Calculated properties

MACE-MPA-0 (machine-learned potential) gives silver tantalate in Cmcm, no. 63 (remark: doubtful: it relaxed to a cell whose proportions differ from the given one's by over 8%) a volume of the conventional unit cell of 367.5 Å³, a number of formula units Z of 4 and a volume per atom of 18.37 Å³.
vdW-DF3-opt1 gives germanium dioxide in C2/m, no. 12 a unit-cell volume (Z = 6) of 179.1 Å³.
r2SCAN gives BaNiZn2 in Cmcm, no. 63 a unit-cell volume of 344.3 Å³ and a number of atoms in the cell of 16.
PBEsol predicts that Na2PtSe2 in Cmc21, no. 36 has a unit-cell volume (Z = 4) of 445.6 Å³.